{"compound": "Ag2MgI4", "space_group": "Cmmm", "method": "PET-OMAD-S+D3(BJ) (machine-learned potential)", "cell volume (Z = 2) [Å³]": 400.8}
{"compound": "Ba2Pd2SeS3", "space_group": "C2", "method": "hybrid DFT (HSE06)", "volume of the unit cell [Å³]": 851.3, "number of formula units Z": 4}
{"compound": "C15 YAl2", "method": "DFT-PBEsol", "volume of the conventional unit cell [Å³]": 475.9, "number of atoms in the cell": 24}
{"compound": "VMoGeSi3", "space_group": "Amm2", "method": "DFT-PBEsol", "conventional cell volume (Z = 2) [Å³]": 160.5}
{"compound": "SrMg6Al2", "space_group": "P4/mmm", "method": "MS-B86bl", "volume of the unit cell (9 atoms) [Å³]": 226.1}
{"compound": "MoPd2NiGe2", "space_group": "P-4m2", "method": "DFT (r2SCAN)", "conventional cell volume (Z = 1) [Å³]": 89.00}
{"compound": "Zr3RhIn3Ge2", "space_group": "P-62m", "method": "DFT (r2SCAN)", "unit cell volume (Z = 1) [Å³]": 175.8, "volume per atom [Å³]": 19.53}
{"compound": "MnP-type FeAs", "method": "DFT-PBEsol", "remark": "not the ground state", "conventional cell volume (Z = 4) [Å³]": 102.8}
{"compound": "CuC4N2H4Cl2", "space_group": "C2/m", "method": "r2SCAN+D4", "cell volume V (26 atoms) [Å³]": 295.6, "volume per atom [Å³]": 11.37}
{"compound": "AlB2N3", "space_group": "P-3m1", "method": "r2SCAN+D3(BJ)", "volume of the conventional unit cell (12 atoms) [Å³]": 132.6}
{"compound": "AgTl2", "space_group": "I4/mcm", "method": "DFT (r2SCAN)", "conventional cell volume (Z = 4) [Å³]": 303.6}
{"compound": "NbAs2", "space_group": "C2/m", "method": "SevenNet-l3i5+D3(BJ) (machine-learned potential)", "volume of the conventional unit cell (12 atoms) [Å³]": 213.3}
{"compound": "EuClF", "space_group": "Pnma", "method": "DFT (r2SCAN)", "cell volume V (Z = 4) [Å³]": 229.6}
{"compound": "Cs2ZnSnTe4", "space_group": "I-42m", "method": "DFT-PBEsol", "unit-cell volume (16 atoms) [Å³]": 586.9, "volume per atom [Å³]": 36.68}
{"compound": "CH6N4O4", "space_group": "P2_1/c", "method": "HSE06+D3", "unit cell volume [Å³]": 525.6, "number of atoms in the cell": 60}
{"compound": "Hg12SnF7", "space_group": "P1", "method": "r2SCAN+rVV10", "unit cell volume (Z = 1) [Å³]": 427.0, "volume per atom [Å³]": 21.35}